Simulation summary

We ran PBE0 on Si on Hf's site next to a vacancy of Hf in HfSiO4 [I41/amd] (remark: the host may rearrange around Si_Hf–v_Hf(+1); the host may rearrange around v_Hf(+1)) and found that its pair binding energy (positive = bound) for Si_Hf⁰ + V_Hf⁺¹ → (Si_Hf–V_Hf)⁺¹ is 1.94 eV.